DFT results

formula; space group; system; theory; remark; result
monoclinic Ba2 La1 O6 Ta1; C2/m, #12; Ta vacancy, in the growth that favours it most; r2SCAN with HSE06 band edges; further charges may be stable; "E_form at the VBM (q = -4) 14.25 eV; E_form at the VBM (q = -5) 16.59 eV"
Li2Sr2Ca2Ge2Te4Se3; Cm; -; r2SCAN+rVV10; -; E_f -1.41 eV atom⁻¹
tetragonal Ge3 Sn1; P-4m2, #115; -; r2SCAN; -; "shear modulus of elasticity 43 GPa; elastic modulus (E) 104 GPa"
trigonal C4 Ge2 Hf1 Ti1; P3m1, #156; -; r2SCAN; -; atomic volume 13.3 Å³/atom
orthorhombic Bi1 La3 O7; Cmcm, #63; hole transport; r2SCAN with spin–orbit coupling; -; "Seebeck coefficient at 300 K and a carrier concentration of 1e+18 cm⁻³ 615 μV/K; Seebeck coefficient at 300 K and a carrier concentration of 1e+19 cm⁻³ 418 μV/K; Seebeck coefficient at 300 K and a carrier concentration of 1e+20 cm⁻³ 227 μV/K; Seebeck coefficient at 300 K and a carrier concentration of 1e+21 cm⁻³ 84 μV/K"
Ag2SnTe2; C2/c; -; r2SCAN+rVV10; -; "avg. Bader charge (Ag) 0.09 e; avg. Bader charge (Sn) 0.68 e; avg. Bader charge (Te) -0.43 e"
hexagonal Fe1 Ga1 Nd3 S7; P63, #173; -; r2SCAN; without LO-TO splitting; highest phonon wavenumber at q = 0 (without LO–TO splitting) 381 1/cm
monoclinic Hf3 Te5; C2/m, #12; -; r2SCAN+rVV10; -; "density ρ 8.53 g/cm³; energy above the convex hull of competing phases 4 meV/atom; energy of cohesion 5.01 eV atom⁻¹; total density of states (TDOS) at EF 0.46 per eV per atom"
monoclinic Hf1 Na2 O11 Si4; C2/c, #15; -; r2SCAN; -; "mean Bader basin volume V_Bader of Na 9.4 Å3; mean Bader basin volume V_Bader of Hf 9.9 Å3; mean Bader basin volume V_Bader of Si 2.8 Å3; mean Bader basin volume V_Bader of O 17.6 Å3"
tetragonal Pt9 Sb1 Si2; P4/mmm, #123; -; r2SCAN; -; E_f -0.23 eV atom⁻¹
Ti3AlN(110) (Pm-3m) deposited on barium stannate (110) (Pm-3m), fit 2; -; -; r2SCAN+rVV10; this method failed a lab check: work of separation; separation work 4.98 J/m2
BaMn3(PO4)3; Imma; -; r2SCAN+U shifted to the HSE06 gap; -; "static index of refraction (electronic only) 1.89; high-frequency dielectric constant 3.58; real refractive index (589 nm) 1.54; long-wavelength birefringence 0.256; 589 nm birefringence 0.385; energy at which direct absorption first reaches 1 per micrometre 1.39 eV"
monoclinic C4HCl2NO2; P21/c, #14; -; HSE06; -; "theoretical smallest direct gap 3.28 eV; theoretical electronic band gap Eg with SOC included 3.25 eV"
PdPt2Te3Se3; R3; -; MS-PBEl; doubtful: it includes the strain energy of another functional's geometry; E_f -0.36 eV atom⁻¹
rhombohedral Ba2 Cu1 Pt1; R3m, #160; -; r2SCAN; -; median phonon energy weighted by contribution to the resistivity at 77 K 7.5 meV
amorphous Ga43Sn40Zn17 oxide; -; -; r2SCAN+rVV10; a learned potential made the glass; density ρ 5.95 g/cm³